Simulation summary

C10H8N2O4 (#15) / r2SCAN with spin–orbit coupling / spin-orbit-induced spin splitting in the valence band: 0.00 meV / valence-band spin-splitting coefficient α: 0.00 eV Å / spin splitting of the conduction band: 0.00 meV / conduction-band spin-splitting constant α: 0.00 eV Å
Br2Rb5S4Sb (#38) / r2SCAN with spin–orbit coupling / spin-orbit-induced spin splitting in the valence band: 2 meV / spin splitting of the conduction band: 0.00 meV
C4H14O8P2Zn (C2/c) / r2SCAN with spin–orbit coupling / spin-orbit-induced spin splitting in the valence band: 0.00 meV / valence-band spin-splitting coefficient α: 0.00 eV Å / spin splitting of the conduction band: 0.00 meV / conduction-band spin-splitting constant α: 0.00 eV Å
C8H17N5O5Zn (#5) / r2SCAN with spin–orbit coupling / spin-orbit-induced spin splitting in the valence band: 0.00 meV / spin splitting of the conduction band: 0.00 meV
AgBe2F6Tl (#15) / r2SCAN with spin–orbit coupling / spin-orbit-induced spin splitting in the valence band: 0.00 meV / valence-band spin-splitting coefficient α: 0.00 eV Å / spin splitting of the conduction band: 0.00 meV / conduction-band spin-splitting constant α: 0.00 eV Å
Al2Te2Se (Imm2) / r2SCAN with spin–orbit coupling / spin-orbit-induced spin splitting in the valence band: 8 meV / valence-band spin-splitting coefficient α: 0.37 eV Å / spin splitting of the conduction band: 0.00 meV